| Formula | Space group | Functional | Result |
|---|---|---|---|
| Rb2TeO3 | P-3m1 | HSE06 | conventional cell volume (12 atoms) 287.3 Å³ |
| Ca3Mg2Zn7 | R-3m | r²SCAN | conventional cell volume (hexagonal axes, 36 atoms) 708.5 Å³ |
| intermetallic Nb5Ga | #10 | r²SCAN+D3(BJ) | conventional cell volume (Z = 1) 103.1 Å³; volume per atom 17.18 Å³ |
| intermetallic ZrTaOsIr | #63 | PBE | conventional cell volume (16 atoms) 280.6 Å³; volume per atom 17.54 Å³ |
| copper | - | r²SCAN | conventional cell volume (4 atoms) 45.70 Å³; volume per atom 11.43 Å³ |
| Sr4O3F2 | C2/m | PBEsol | conventional cell volume 334.2 Å³; number of formula units Z 2 |
| AlAsCdSe | #160 | r²SCAN | conventional cell volume (hexagonal axes, Z = 3) 304.9 Å³ |
| Al3AsBPSb2 | #38 | PBEsol | conventional cell volume 361.5 Å³; number of formula units Z 2 |